Computed values

We ran r2SCAN meta-GGA on Na2CrNpO6 in P21/c and found that its distance to the convex hull is 87 meV atom⁻¹, its cohesive energy is 5.17 eV/atom, its total DOS at the Fermi energy is 0.03 per eV per atom, its bare electronic specific heat coefficient γ is 0.7 mJ/(mol K²), its density is 6.14 g/cm3 and its E_form (SOC) is -2.497 eV/atom.